DFT results

At the r²SCAN level, ordered Mg2.5Zn0.5Rh2 (P4/mmm) shows a Rh 4d partial density of states at the Fermi level per eV per Rh atom of 0.53 and a Zn 3d partial density of states at the Fermi level per eV per Zn atom of 0.004.
At the r²SCAN level, Co2 Fe9 (C2/m) shows an average volume per atom of 11.6 A^3/atom.
At the r²SCAN level, Ca4 Si1 Zn3 (Pmm2) shows a modulus of elasticity in shear of 23.5 GPa, a Young's modulus of elasticity of 58.7 GPa, a Poisson ratio (ν) of 0.25, a ρ_calc of 3.10 g/cm3, a B of 38.7 GPa and an A_U of 0.27.
At the r²SCAN level, Co2 Ni4 Pt3 (C2/m) shows a minimum Co–Co interatomic distance of 2.49 Å, a minimum Ni–Ni interatomic distance of 2.51 Å, a Co–Pt nearest-neighbor distance of 2.54 Å and a Ni–Pt nearest-neighbor distance of 2.54 Å.